crystal; space group; functional; result
AgInGeTe4; I-4; r2SCAN+rVV10; "Vzz at the Ge nucleus -0.026 ×10²¹ V/m²; asymmetry parameter η of the Ge EFG tensor 0.00; absolute value of eQV_zz/h at the germanium nucleus 0.123 MHz; highest zero-field quadrupole resonance frequency of the Ge nuclei 0.021 MHz; Vzz at the Te nucleus 39.9 ×10²¹ V/m²; asymmetry parameter η of the Te EFG tensor 1"
MnH2F6; C2/c; r2SCAN+U+rVV10; "Vzz at the Mn nucleus 3.16 ×10²¹ V/m²; asymmetry parameter η of the Mn EFG tensor 0.53; absolute value of eQV_zz/h at the manganese nucleus 25.2 MHz; highest zero-field quadrupole resonance frequency of the Mn nuclei 7.21 MHz; Vzz at the H nucleus 3.65 ×10²¹ V/m²; asymmetry parameter η of the H EFG tensor 0.01"
HfSnF6; C2/m; DFT-r2SCAN; "Vzz at the Hf nucleus 0.18 ×10²¹ V/m²; asymmetry parameter η of the Hf EFG tensor 0.13; absolute value of eQV_zz/h at the hafnium nucleus 14.7 MHz; highest zero-field quadrupole resonance frequency of the Hf nuclei 3.14 MHz; Vzz at the Sn nucleus 0.144 ×10²¹ V/m²; asymmetry parameter η of the Sn EFG tensor 0.06"
La2AuSn8; P4/mmm; DFT-r2SCAN; "Vzz at the La nucleus 3.97 ×10²¹ V/m²; asymmetry parameter η of the La EFG tensor 0.00; absolute value of eQV_zz/h at the lanthanum nucleus 19.8 MHz; highest zero-field quadrupole resonance frequency of the La nuclei 4.23 MHz"
Na2PtH6; Fm-3m; DFT-r2SCAN; "Vzz at the Na nucleus 0.00 ×10²¹ V/m²; Vzz at the Pt nucleus 0.00 ×10²¹ V/m²; Vzz at the H nucleus 1.26 ×10²¹ V/m²; asymmetry parameter η of the H EFG tensor 0.00; absolute value of eQV_zz/h at the hydrogen nucleus 0.087 MHz; highest zero-field quadrupole resonance frequency of the H nuclei 0.065 MHz"
Sc10Ge3Te3; P-62m; DFT-r2SCAN; "Vzz at the Ge nucleus 5.79 ×10²¹ V/m²; asymmetry parameter η of the Ge EFG tensor 0.43; absolute value of eQV_zz/h at the germanium nucleus 27.4 MHz; highest zero-field quadrupole resonance frequency of the Ge nuclei 4.50 MHz; Vzz at the Te nucleus 4.22 ×10²¹ V/m²; asymmetry parameter η of the Te EFG tensor 0.47"
La2Au4Al3; Cmce; DFT-r2SCAN; "Vzz at the La nucleus -3.39 ×10²¹ V/m²; absolute value of eQV_zz/h at the lanthanum nucleus 16.9 MHz; highest zero-field quadrupole resonance frequency of the La nuclei 3.44 MHz"
nickel antimony sulfide; P21/c; DFT-r2SCAN; "Vzz at the Ni nucleus 2.32 ×10²¹ V/m²; asymmetry parameter η of the Ni EFG tensor 0.53; absolute value of eQV_zz/h at the nickel nucleus 9.08 MHz; highest zero-field quadrupole resonance frequency of the Ni nuclei 4.75 MHz; Vzz at the Sb nucleus 28.8 ×10²¹ V/m²; asymmetry parameter η of the Sb EFG tensor 0.36"
Cs3Tm2BiTe6; C2/m; r2SCAN+rVV10; "Vzz at the Bi nucleus -8.23 ×10²¹ V/m²; asymmetry parameter η of the Bi EFG tensor 0.05; absolute value of eQV_zz/h at the bismuth nucleus 84.0 MHz; highest zero-field quadrupole resonance frequency of the Bi nuclei 14.0 MHz"
La6CoRhIn2; P-1; DFT-r2SCAN; "Vzz at the In nucleus -2.49 ×10²¹ V/m²; asymmetry parameter η of the In EFG tensor 0.40; absolute value of eQV_zz/h at the indium nucleus 46.6 MHz; highest zero-field quadrupole resonance frequency of the In nuclei 7.66 MHz"
C6H5O3N; P21; r2SCAN+rVV10; "Vzz at the N nucleus 1.97 ×10²¹ V/m²; asymmetry parameter η of the N EFG tensor 0.82; absolute value of eQV_zz/h at the nitrogen nucleus 0.971 MHz; highest zero-field quadrupole resonance frequency of the N nuclei 0.927 MHz"
BaPtGe; Pnma; DFT-r2SCAN; "Vzz at the Ba nucleus -8.43 ×10²¹ V/m²; asymmetry parameter η of the Ba EFG tensor 0.66; absolute value of eQV_zz/h at the barium nucleus 48.1 MHz; highest zero-field quadrupole resonance frequency of the Ba nuclei 25.8 MHz; Vzz at the Ge nucleus 10.3 ×10²¹ V/m²; asymmetry parameter η of the Ge EFG tensor 0.85"
double perovskite La2MnCrO6; -; r2SCAN+U; "Vzz at the La nucleus -11.5 ×10²¹ V/m²; asymmetry parameter η of the La EFG tensor 0.66; absolute value of eQV_zz/h at the lanthanum nucleus 57.2 MHz; highest zero-field quadrupole resonance frequency of the La nuclei 11.7 MHz; Vzz at the Mn nucleus 6.42 ×10²¹ V/m²; asymmetry parameter η of the Mn EFG tensor 0.10"
KNaNbOF5; P4/nmm; DFT-r2SCAN; "Vzz at the O nucleus -4.91 ×10²¹ V/m²; asymmetry parameter η of the O EFG tensor 0.00; absolute value of eQV_zz/h at the oxygen nucleus 3.04 MHz; highest zero-field quadrupole resonance frequency of the O nuclei 0.911 MHz"
Sc2AsS; P63/mmc; DFT-r2SCAN; "Vzz at the Sc nucleus -0.65 ×10²¹ V/m²; asymmetry parameter η of the Sc EFG tensor 0.00; absolute value of eQV_zz/h at the scandium nucleus 3.47 MHz; highest zero-field quadrupole resonance frequency of the Sc nuclei 0.743 MHz; Vzz at the As nucleus 1.70 ×10²¹ V/m²; asymmetry parameter η of the As EFG tensor 0.00"
BaCaBiBr; R-3m; r2SCAN+rVV10; "Vzz at the Br nucleus 0.55 ×10²¹ V/m²; asymmetry parameter η of the Br EFG tensor 0.00; absolute value of eQV_zz/h at the bromine nucleus 4.10 MHz; highest zero-field quadrupole resonance frequency of the Br nuclei 2.05 MHz"